MACE-MPA-0 (machine-learned potential) predicts that AgCu2AsTe4 in I-42m has a unit-cell volume of 461.9 Å³, a number of formula units Z of 2 and a volume per atom of 28.87 Å³.

HSE06 hybrid DFT predicts that Ga2SbBi in I-42d has a cell volume V (16 atoms) of 486.9 Å³ and a volume per atom of 30.43 Å³.

r²SCAN+rVV10 gives tetragonal Al1 Cu1 Te2 in I-42d a cell volume of 432.3 Å³ and a number of formula units Z of 4.

MS2 gives orthorhombic Al1 Cu1 Ti1 Zn1 in Pmmm a volume of the unit cell of 56.53 Å³ and a number of formula units Z of 1.

r²SCAN+rVV10 predicts that Tl3CuTe2 in Pmn21 has a unit cell volume of 368.4 Å³ and a number of formula units Z of 2.

DFT (PBE) predicts that Ga2AlPAs2 in Imm2 has a cell volume (Z = 2) of 272.6 Å³ and a volume per atom of 22.71 Å³.

DFT (PBEsol) gives orthorhombic Nb1 O8 W3 in Cmmm a unit cell volume (24 atoms) of 269.5 Å³.

PET-OMAD-S (machine-learned potential) predicts that tetragonal In1 N2 Sc1 in P-4m2 has a volume of the conventional unit cell of 59.36 Å³, a number of formula units Z of 1 and a volume per atom of 14.84 Å³.

DFT (PBEsol) gives cubic Al1 Pt1 Ta1 in F-43m a volume of the conventional unit cell (12 atoms) of 217.3 Å³ and a volume per atom of 18.11 Å³.

DFT (PBEsol) predicts that rhombohedral Pb2 S5 Te2 Zn5 in R3m has a unit cell volume (hexagonal axes) of 1062 Å³ and a number of formula units Z of 3.

r2SCAN meta-GGA gives monoclinic Ge1 O8 Ti3 in Pm a volume of the conventional unit cell of 185.1 Å³, a number of formula units Z of 1 and a volume per atom of 15.43 Å³.

r²SCAN+rVV10 predicts that monoclinic Pd1 Se6 Zr2 in C2/m has a unit cell volume (Z = 2) of 427.7 Å³ and a volume per atom of 23.76 Å³.

r2SCAN meta-GGA gives tetragonal Ag9 Pd1 in P4/m a cell volume V (Z = 1) of 170.3 Å³ and a volume per atom of 17.03 Å³.

DFT (PBEsol) predicts that MgPbS2 in Pmc21 has a cell volume of 213.4 Å³ and a number of formula units Z of 2.

r2SCAN meta-GGA gives orthorhombic In4 Si1 in Cmcm a unit cell volume (Z = 32) of 4058 Å³.

DFT (PBE) predicts that orthorhombic Si2 V1 W1 in Pmm2 has a volume of the unit cell (Z = 1) of 56.64 Å³.